First-principles data

## TlTmSe2 in R-3m
r2SCAN+rVV10 results
cell volume (hexagonal axes): 333.5 Å³
number of atoms in the cell: 12